DFT results

NaNiF4 in No. 14 by r2SCAN+U -> volume of the unit cell (Z = 2) 142.9 Å³, volume per atom 11.91 Å³
cubic Laves phase LaAl2 in Fd-3m by DFT-HSE06 -> cell volume (Z = 8) 540.8 Å³
zinc metasilicate in No. 167 by DFT-r2SCAN -> cell volume (hexagonal axes, Z = 6) 251.1 Å³
ordered Hf0.5Ti0.5N in No. 123 by DFT-PBE -> unit-cell volume (4 atoms) 42.90 Å³, volume per atom 10.72 Å³
In13C2 in No. 166 by BEEF-vdW -> unit cell volume (hexagonal axes) 1386 Å³, number of atoms in the cell 45
BeSnP2 in No. 122 by SCAN+rVV10 -> cell volume V 315.2 Å³, number of formula units Z 4
Mg3RhGa3 in C2/m by DFT-r2SCAN -> unit cell volume (28 atoms) 510.7 Å³
Pd5Cu3 in P63/mcm by MACE-MPA-0 (machine-learned potential) -> volume of the unit cell (Z = 2) 234.8 Å³, volume per atom 14.68 Å³
La4Os6O19 in No. 197 by DFT-r2SCAN -> unit-cell volume 740.7 Å³, number of atoms in the cell 58
GaAl3N4 in No. 156 by DFT-r2SCAN -> conventional cell volume 85.20 Å³, number of formula units Z 1
WPt2In in No. 123 by DFT-r2SCAN -> cell volume V (Z = 1) 65.86 Å³, volume per atom 16.46 Å³
Pd7P3 in No. 148 by DFT-r2SCAN -> cell volume V (hexagonal axes) 886.2 Å³, number of formula units Z 6
Hf3RhCo2Al3 in No. 189 by SevenNet-0 (machine-learned potential) -> conventional cell volume 144.6 Å³, number of atoms in the cell 9
Ti2Fe2CoAl in No. 156 by DFT-r2SCAN -> conventional cell volume (Z = 1) 73.26 Å³
Ba2AgO2Br in R-3m by DFT-r2SCAN -> conventional cell volume (hexagonal axes) 487.1 Å³, number of formula units Z 3
Pd6InSn2 in No. 12 by DFT-PBEsol -> conventional cell volume 296.9 Å³, number of formula units Z 2